Re2VS4Se2 (P3m1)
functional: rev-vdW-DF2
remark: another spin order may be lower
magnetic moment: 1.47 μB/formula unit

FeCo₄Ga₃ (P4/mmm, #123)
functional: r2SCAN
remark: other calculations of this phase find no net moment
net moment: 5.69 μB/formula unit

Mn2AlGaGe2 (Imma)
functional: PBEsol
remark: another spin order may be lower
net magnetic moment: 3.28 μB per formula unit

KAgReCl₆ (P312, #149)
functional: AM05
remark: another spin order may be lower
net moment m per formula unit: 3.00 μB

Lu2Se3 (Pnma)
functional: r2SCAN+rVV10
total magnetic moment: 0.00 μB per formula unit

HfCrTiN₃ (P3m1, #156)
functional: PBE
remark: not the ground state
total spin moment: 1.85 μB/formula unit

Sc2Co5GeB2 (P4/mbm)
functional: r2SCAN
net magnetic moment: 1.07 μB per formula unit

CuCo₅ (C2/m, #12)
functional: LDA
remark: another spin order may be lower
net magnetic moment: 7.66 μB per formula unit

Ca₂Cu (Pnma, #62)
functional: r2SCAN+rVV10
magnetic moment: 0.00 μB/formula unit

TaSCl₃ (P2/c, #13)
functional: r2SCAN+rVV10
magnetic moment: 0.00 μB/formula unit

Mn₂VGeN (I4/mcm, #140)
functional: LAK
remark: doubtful; another spin order may be lower
net moment per formula unit: 5.47 μB

AgGe₃SbTe₅ (R3m, #160)
functional: r2SCAN+rVV10
magnetic moment: 0.00 μB/formula unit